We ran hybrid DFT (HSE06) on monoclinic In4Ga2As2PSb3 (space group C2) (remark: doubtful: it includes the strain energy of another functional's geometry) and found that its energy of mixing from In4Ga2P3Sb3 and In4Ga2As3Sb3 in the C2 structure is -0.649 meV/atom.